Computed values

Task: estimate the r²SCAN with the coupling to phonons result for TiNbC<sub>2</sub> (R-3m).
Answer: electronic specific heat coefficient γ calculated with r2SCAN 4.49 mJ/(mol K²)